## Tl2PbMnBr6 (R-3)
DFT-HSE06 results
size of the largest magnetic moment inside any manganese atomic sphere: 4.54 μ_B

## KNa₂CrF₆ (P2₁/c, monoclinic)
DFT-HSE06 results
size of the largest magnetic moment inside any chromium atomic sphere: 2.42 μ_B

## Hg₂V₃Br₈ (C2/m, monoclinic)
DFT-HSE06 results
size of the largest magnetic moment inside any vanadium atomic sphere: 2.23 μ_B

## KNi(CO₃)₂ (R3̄, rhombohedral)
DFT-HSE06 results
size of the largest magnetic moment inside any nickel atomic sphere: 1.57 μ_B

## Ag₂CuAlS₄ (I4̄, tetragonal)
DFT-HSE06 results
size of the largest magnetic moment inside any copper atomic sphere: 0.36 μ_B
size of the largest magnetic moment inside any sulfur atomic sphere: 0.21 μ_B
size of the largest magnetic moment inside any silver atomic sphere: 0.15 μ_B

## MnSn₅Br₁₂ (C2/m, monoclinic)
DFT-HSE06 results
size of the largest magnetic moment inside any manganese atomic sphere: 4.58 μ_B

## NiCo2Ti3(PO4)6 (R3)
DFT-HSE06 results
size of the largest magnetic moment inside any cobalt atomic sphere: 2.70 μ_B
size of the largest magnetic moment inside any nickel atomic sphere: 1.74 μ_B

## AgCu₂RuF₈ (P1̄, triclinic)
DFT-HSE06 results
size of the largest magnetic moment inside any copper atomic sphere: 0.81 μ_B
size of the largest magnetic moment inside any ruthenium atomic sphere: 0.68 μ_B